Simulation summary

Crystal & Space group & Functional & Remark & Total magnetic moment [μB/formula unit] \\
\hline
Mn$_3$CuLi$_2$O$_8$ & C2/m & r²SCAN+U & - & 8.00 \\
Co$_2$Ca$_2$N$_3$ & C2/m & MVS & another spin order may be lower & 4.65 \\